DFT results

Pd<sub>5</sub>InS (P4/mmm) by r2SCAN meta-GGA → Pd 4d projected DOS at the Fermi level (states/eV per Pd atom) 0.38, In 5s projected DOS at the Fermi level (states/eV per In atom) 0.049, In 5p projected DOS at the Fermi level (states/eV per In atom) 0.22, S 3p projected DOS at the Fermi level (states/eV per S atom) 0.60
MnFeNi<sub>4</sub> (C2/m) by r2SCAN meta-GGA → Mn 3d projected DOS at the Fermi level (states/eV per Mn atom) 0.30, Fe 3d projected DOS at the Fermi level (states/eV per Fe atom) 0.36, Ni 3d projected DOS at the Fermi level (states/eV per Ni atom) 0.56
Y2ScGaO (P4/mmm) by r2SCAN meta-GGA → Y 4d projected DOS at the Fermi level (states/eV per Y atom) 0.98, Sc 3d projected DOS at the Fermi level (states/eV per Sc atom) 1.09, Ga 4s projected DOS at the Fermi level (states/eV per Ga atom) 0.006, Ga 4p projected DOS at the Fermi level (states/eV per Ga atom) 0.093, O 2p projected DOS at the Fermi level (states/eV per O atom) 0.064
HfZr3 (P63/mmc) by r2SCAN meta-GGA → Hf 5d projected DOS at the Fermi level (states/eV per Hf atom) 0.59, Zr 4d projected DOS at the Fermi level (states/eV per Zr atom) 0.63
MgBi<sub>2</sub> (Cmcm) by r2SCAN+rVV10 → Bi 6s projected DOS at the Fermi level (states/eV per Bi atom) 0.018, Bi 6p projected DOS at the Fermi level (states/eV per Bi atom) 0.52
Ta3WIr4 (Pmmm) by r2SCAN meta-GGA → Ta 5d projected DOS at the Fermi level (states/eV per Ta atom) 0.62, W 5d projected DOS at the Fermi level (states/eV per W atom) 0.56, Ir 5d projected DOS at the Fermi level (states/eV per Ir atom) 0.32
VMoRh<sub>6</sub> (P-6m2) by r2SCAN meta-GGA → V 3d projected DOS at the Fermi level (states/eV per V atom) 0.48, Mo 4d projected DOS at the Fermi level (states/eV per Mo atom) 0.43, Rh 4d projected DOS at the Fermi level (states/eV per Rh atom) 0.61
CaSn<sub>4</sub> (Cmcm) by r2SCAN meta-GGA → Ca 3d projected DOS at the Fermi level (states/eV per Ca atom) 0.32, Sn 5s projected DOS at the Fermi level (states/eV per Sn atom) 0.086, Sn 5p projected DOS at the Fermi level (states/eV per Sn atom) 0.41
Gd<sub>2</sub>CoSiI<sub>2</sub> (P3m1) by r2SCAN+rVV10 → Gd 5d projected DOS at the Fermi level (states/eV per Gd atom) 0.23, Gd 4f projected DOS at the Fermi level (states/eV per Gd atom) 0.016, Co 3d projected DOS at the Fermi level (states/eV per Co atom) 0.82, Si 3p projected DOS at the Fermi level (states/eV per Si atom) 0.27, I 5p projected DOS at the Fermi level (states/eV per I atom) 0.027
BaGaBi (P6<sub>3</sub>mc) by r2SCAN+rVV10 → Ba 5d projected DOS at the Fermi level (states/eV per Ba atom) 0.051, Ga 4s projected DOS at the Fermi level (states/eV per Ga atom) 0.026, Ga 4p projected DOS at the Fermi level (states/eV per Ga atom) 0.047, Bi 6s projected DOS at the Fermi level (states/eV per Bi atom) 0.011, Bi 6p projected DOS at the Fermi level (states/eV per Bi atom) 0.093
SrRu2Sb2 (I4/mmm) by r2SCAN meta-GGA → Sr 4d projected DOS at the Fermi level (states/eV per Sr atom) 0.18, Ru 4d projected DOS at the Fermi level (states/eV per Ru atom) 0.42, Sb 5s projected DOS at the Fermi level (states/eV per Sb atom) 0.030, Sb 5p projected DOS at the Fermi level (states/eV per Sb atom) 0.15
Ba<sub>2</sub>Sr<sub>3</sub>Sb<sub>3</sub> (P6<sub>3</sub>/mcm) by r2SCAN+rVV10 → Ba 5d projected DOS at the Fermi level (states/eV per Ba atom) 0.11, Sr 4d projected DOS at the Fermi level (states/eV per Sr atom) 0.18, Sb 5s projected DOS at the Fermi level (states/eV per Sb atom) 0.004, Sb 5p projected DOS at the Fermi level (states/eV per Sb atom) 0.025
HoWC<sub>2</sub> (Pnma) by r2SCAN meta-GGA → Ho 5d projected DOS at the Fermi level (states/eV per Ho atom) 0.27, W 5d projected DOS at the Fermi level (states/eV per W atom) 0.48, C 2p projected DOS at the Fermi level (states/eV per C atom) 0.15
Sc<sub>2</sub>Pt<sub>4</sub>GaGe (Amm2) by r2SCAN meta-GGA → Sc 3d projected DOS at the Fermi level (states/eV per Sc atom) 0.35, Pt 5d projected DOS at the Fermi level (states/eV per Pt atom) 0.14, Ga 4s projected DOS at the Fermi level (states/eV per Ga atom) 0.029, Ga 4p projected DOS at the Fermi level (states/eV per Ga atom) 0.33, Ge 4s projected DOS at the Fermi level (states/eV per Ge atom) 0.028, Ge 4p projected DOS at the Fermi level (states/eV per Ge atom) 0.25
L12 PaIr<sub>3</sub> by r2SCAN meta-GGA → Pa 6d projected DOS at the Fermi level (states/eV per Pa atom) 0.12, Pa 5f projected DOS at the Fermi level (states/eV per Pa atom) 0.19, Ir 5d projected DOS at the Fermi level (states/eV per Ir atom) 0.40
ScHf<sub>3</sub>Cu<sub>2</sub> (P4mm) by r2SCAN meta-GGA → Sc 3d projected DOS at the Fermi level (states/eV per Sc atom) 1.06, Hf 5d projected DOS at the Fermi level (states/eV per Hf atom) 0.87, Cu 3d projected DOS at the Fermi level (states/eV per Cu atom) 0.083
NbFe<sub>4</sub>Ga (F-43m) by r2SCAN meta-GGA → Nb 4d projected DOS at the Fermi level (states/eV per Nb atom) 0.41, Fe 3d projected DOS at the Fermi level (states/eV per Fe atom) 0.41, Ga 4s projected DOS at the Fermi level (states/eV per Ga atom) 0.028, Ga 4p projected DOS at the Fermi level (states/eV per Ga atom) 0.26
Sc<sub>2</sub>Cr<sub>4</sub>Fe<sub>3</sub>C<sub>3</sub> (C2/c) by r2SCAN meta-GGA → Sc 3d projected DOS at the Fermi level (states/eV per Sc atom) 0.31, Cr 3d projected DOS at the Fermi level (states/eV per Cr atom) 1.00, Fe 3d projected DOS at the Fermi level (states/eV per Fe atom) 0.71, C 2p projected DOS at the Fermi level (states/eV per C atom) 0.080
Sc<sub>2</sub>Pt<sub>5</sub>Si<sub>3</sub> (Cmc2<sub>1</sub>) by r2SCAN meta-GGA → Sc 3d projected DOS at the Fermi level (states/eV per Sc atom) 0.54, Pt 5d projected DOS at the Fermi level (states/eV per Pt atom) 0.23, Si 3p projected DOS at the Fermi level (states/eV per Si atom) 0.31
Ba<sub>3</sub>Ag<sub>3</sub>In<sub>8</sub> (C2/m) by r2SCAN meta-GGA → Ba 5d projected DOS at the Fermi level (states/eV per Ba atom) 0.56, Ag 4d projected DOS at the Fermi level (states/eV per Ag atom) 0.062, In 5s projected DOS at the Fermi level (states/eV per In atom) 0.069, In 5p projected DOS at the Fermi level (states/eV per In atom) 0.49
LaMg<sub>2</sub>AuGa (I4mm) by r2SCAN meta-GGA → La 5d projected DOS at the Fermi level (states/eV per La atom) 1.14, La 4f projected DOS at the Fermi level (states/eV per La atom) 0.11, Au 5d projected DOS at the Fermi level (states/eV per Au atom) 0.078, Ga 4s projected DOS at the Fermi level (states/eV per Ga atom) 0.035, Ga 4p projected DOS at the Fermi level (states/eV per Ga atom) 0.87
U<sub>3</sub>Si<sub>2</sub> (P4/mbm) by r2SCAN meta-GGA → U 6d projected DOS at the Fermi level (states/eV per U atom) 0.61, U 5f projected DOS at the Fermi level (states/eV per U atom) 1.15, Si 3p projected DOS at the Fermi level (states/eV per Si atom) 0.19
Cs5Hg19 (I4/m) by r2SCAN meta-GGA → Hg 5d projected DOS at the Fermi level (states/eV per Hg atom) 0.003
HfZr<sub>3</sub>S<sub>6</sub> (C2/m) by r2SCAN meta-GGA → Hf 5d projected DOS at the Fermi level (states/eV per Hf atom) 0.59, Zr 4d projected DOS at the Fermi level (states/eV per Zr atom) 0.99, S 3p projected DOS at the Fermi level (states/eV per S atom) 0.11
LiNiCo2F8 (Cmmm) by r2SCAN+U → Ni 3d projected DOS at the Fermi level (states/eV per Ni atom) 0.071, Co 3d projected DOS at the Fermi level (states/eV per Co atom) 2.65, F 2p projected DOS at the Fermi level (states/eV per F atom) 0.11
BaSrAuGa (Amm2) by r2SCAN meta-GGA → Ba 5d projected DOS at the Fermi level (states/eV per Ba atom) 0.79, Sr 4d projected DOS at the Fermi level (states/eV per Sr atom) 0.60, Au 5d projected DOS at the Fermi level (states/eV per Au atom) 0.096, Ga 4s projected DOS at the Fermi level (states/eV per Ga atom) 0.015, Ga 4p projected DOS at the Fermi level (states/eV per Ga atom) 1.25
Y<sub>3</sub>Sc<sub>7</sub> (C2/m) by r2SCAN meta-GGA → Y 4d projected DOS at the Fermi level (states/eV per Y atom) 1.11, Sc 3d projected DOS at the Fermi level (states/eV per Sc atom) 0.95
V<sub>3</sub>MoRh<sub>6</sub> (P2<sub>1</sub>/m) by r2SCAN meta-GGA → V 3d projected DOS at the Fermi level (states/eV per V atom) 1.07, Mo 4d projected DOS at the Fermi level (states/eV per Mo atom) 0.82, Rh 4d projected DOS at the Fermi level (states/eV per Rh atom) 0.50
Sr2Pt4SnBi3 (P-4m2) by r2SCAN+rVV10 → Sr 4d projected DOS at the Fermi level (states/eV per Sr atom) 0.46, Pt 5d projected DOS at the Fermi level (states/eV per Pt atom) 0.40, Sn 5s projected DOS at the Fermi level (states/eV per Sn atom) 0.15, Sn 5p projected DOS at the Fermi level (states/eV per Sn atom) 0.49, Bi 6s projected DOS at the Fermi level (states/eV per Bi atom) 0.080, Bi 6p projected DOS at the Fermi level (states/eV per Bi atom) 0.52
BaLaB<sub>12</sub> (Fm-3m) by r2SCAN meta-GGA → Ba 5d projected DOS at the Fermi level (states/eV per Ba atom) 0.11, La 5d projected DOS at the Fermi level (states/eV per La atom) 0.30, La 4f projected DOS at the Fermi level (states/eV per La atom) 0.091, B 2p projected DOS at the Fermi level (states/eV per B atom) 0.041
LaNiIn (Pnma) by r2SCAN meta-GGA → La 5d projected DOS at the Fermi level (states/eV per La atom) 0.48, La 4f projected DOS at the Fermi level (states/eV per La atom) 0.056, Ni 3d projected DOS at the Fermi level (states/eV per Ni atom) 0.23, In 5s projected DOS at the Fermi level (states/eV per In atom) 0.025, In 5p projected DOS at the Fermi level (states/eV per In atom) 0.24
V<sub>3</sub>Ni<sub>4</sub>Pt<sub>4</sub> (Immm) by r2SCAN meta-GGA → V 3d projected DOS at the Fermi level (states/eV per V atom) 1.22, Ni 3d projected DOS at the Fermi level (states/eV per Ni atom) 1.24, Pt 5d projected DOS at the Fermi level (states/eV per Pt atom) 0.35